Simulation summary

| crystal | space group | system | functional | remark | result | experiment |
|---|---|---|---|---|---|---|
| YAu2Al4Si | #129 | - | r²SCAN | - | reflectance (450 nm) 50 %; reflectance (550 nm) 52 %; reflectance (633 nm) 50 %; reflectance (650 nm) 50 % | - |
| Sc2WO6 | #136 | H_{i}, under the most favorable growth conditions for the defect | r2SCAN with HSE06 band edges | further charges may be stable | formation energy with Fermi level at valence band top (charge +1) -2.12 eV; formation energy with Fermi level at valence band top (charge 0) 1.11 eV; formation energy with Fermi level at valence band top (charge -1) 5.64 eV | - |
| antiperovskite SrPt3P(001) surface | - | Pt termination above 2 Sr and, on the other side, P termination above 4 Pt | r²SCAN | - | mean surface energy 1.39 J/m²; mean tensile surface stress averaged over directions 0.6 N/m | - |
| SnGeVO6 | #102 | - | r2SCAN+U | - | electron effective mass 4.10 electron masses | - |
| ThOBr | #166 | - | r2SCAN+rVV10 | - | electron effective mass 2.60 electron masses | - |
| Na3Cr3SnSe8 | R-3m | - | r²SCAN | - | mean spins with what they induce (Cr) 3 μB | - |
| BaGaSnH | P3m1 | - | r²SCAN | - | nearest neighbours (Ga–H) 1.72 Å; nearest neighbours (Ba–H) 2.69 Å; nearest neighbours (Ga–Sn) 2.72 Å | - |
| C49-TiSi2 on top of CdTe (001) | - | - | r2SCAN with HSE06 band edges | this method failed a lab check: a barrier's change between two contacts on one III–V crystal; this method failed a lab check: a barrier's change between two nitrides or other such compounds on Si or Ge | electron barrier 0.372 eV; hole barrier 0.871 eV | - |
| EuH2 | #62 | - | r²SCAN | - | formation energy -0.7 eV per atom | - |
| a-Ge24As10Ga8Se58 | - | - | a learned potential | - | density 4.394 g/cm³; number density 34.68 atoms/nm³; mean coordination 2.823 | - |
| Sc2ZnHfO6 | #146 | - | LDA+U | - | lowest optical phonon at the zone centre (negative if imaginary) 126.7 cm⁻¹; mean electronic relative permittivity 4.749; long-wavelength refractive index (mean over directions) 2.179; birefringence (extraordinary less ordinary index) -0.082 | - |
| Zr4TiZn | Cmmm | - | r2SCAN+SOC | - | density of states within about 0.2 eV of the Fermi level 1.167 states/eV per atom | - |
| Hf2WPd | #123 | +4.5% [110] uniaxial strain, lateral dimensions fixed | HSE06 | - | density of states within about 0.2 eV of the Fermi level 0.584 states/eV per atom; mean Fermi velocity 5.024 10⁵ m/s; energy relative to the unstrained cell 29.00 meV/atom; uniaxial stress, positive in tension 10.90 GPa | - |
| Zr3TaFe8 | R3m | - | r²SCAN | - | largest atomic moment 2.49 μB; magnetisation 0.98 T; size of the spin polarisation at Fermi level 9 %; lead of parallel spins over the best other order 91 meV per magnetic atom | - |
| Na2CoH2F8 | #12 | - | r2SCAN+U | - | site moments (Co) 0.85 μB | - |
| SrRu3O12(10-11) surface | #161 | O termination above half a plane of O, O, Ru (out of RuO), O, 2 O, Sr, Ru (out of RuO) and O | r²SCAN | - | work function 6.1 eV | - |
| KCe2S4 | #227 | - | r2SCAN+rVV10 | - | volume 31 Å³ per atom | - |
| famatinite Cu3SbS4 | I-42m | - | r²SCAN | - | density 4.72 g/cm³; energy above competing phases 15 meV/atom; cohesive energy 3.57 eV/atom; states at Fermi level 0.12 per eV per atom | density = 4.635 g/cm³ (famatinite, 300 K) |
| orthorhombic-II HfO2 | - | (001) in-plane biaxial strain of +2.4%, no out-of-plane cell relaxation | RS-DDH | - | calculated band gap 5.2 eV | unstrained HfO2 (phase not stated): band gap = 6.0 eV |
| C12H13BN8 | #4 | - | r2SCAN+rVV10 shifted to the HSE06 gap | - | refractive index at long wavelengths 1.73; electronic permittivity 2.99; refractive index at 589 nm 1.76; birefringence at long wavelengths 0.018; birefringence at 589 nm 0.019; Abbe number 34 | - |
| Y4AuBiSe2 | #10 | - | r2SCAN+rVV10 | - | states at the Fermi level 0.49 per eV per atom | - |
| HfMoN2 | P-6m2 | -1.5% biaxial strain in the (10-10) plane | PBEsol | - | volume 11 Å³ per atom | - |
| Rb2P3 | #70 | - | r2SCAN+rVV10 | - | nearest neighbours (P–P) 2.16 Å; nearest neighbours (Rb–P) 3.42 Å | - |
| C28H28Cl2Sn2 | #2 | - | r2SCAN+rVV10 | - | electrons per atom (filled shells, Sn 5s) 1.1; band centre from the valence band top (filled shells, Sn 5s) -6.55 eV; electrons per atom (filled shells, Sn 5p) 1.8; electrons per atom (filled shells, C 2p) 3.2; electrons per atom (filled shells, H 1s) 0.7; band centre from the valence band top (filled shells, H 1s) -4.94 eV | - |
| junction between KTa0.75Sb0.25O3 and K0.5Ag0.5Ta0.75Sb0.25O3, strained to PrScO3 (001) | - | - | a dielectric-dependent hybrid with spin–orbit coupling | this method failed a lab check: barrier for electrons | electron barrier from the first layer into the second 0.011 eV | - |
| C12H18Fe3N4O18 | #2 | - | r2SCAN+U+rVV10 | - | magnetisation 0.093 T | - |
| Lu2GaTe | #166 | - | r²SCAN | - | density 8.834 g/cm³; mean distance to the nearest neighbour 2.916 Å; lattice constant a 4.018 Å; lattice constant c 22.07 Å; mean distance from the Lu site to its 6 nearest neighbours 2.963 Å | - |
| SrRuGa(101) surface | #129 | 7.5 Å thick | optB88-vdW | - | work function 3.8 eV | - |
| Ag2HfTeO6 | #146 | n-type carriers | r2SCAN with spin–orbit coupling | - | Seebeck coefficient at 900 K (doping 1e+18 per cm³) -501 μV/K; Seebeck coefficient at 900 K (doping 1e+19 per cm³) -315 μV/K; Seebeck coefficient at 900 K (doping 1e+20 per cm³) -139 μV/K | - |
| Y2GeSe | #166 | - | r2SCAN+rVV10 | - | absorption of a small sphere in water (400 to 700 nm) 15 μm²/μm³; absorption of a small sphere in water (700 to 1350 nm) 6.3 μm²/μm³ | - |
| CaB2C6 | #42 | - | HSE06 | - | least vertical distance from the electrons' band to the next, near its edge, in HSE06, up to 5 eV 0.33 eV | - |
| YZrZn | Cmcm | - | r²SCAN | - | formation energy -0.2 eV per atom | - |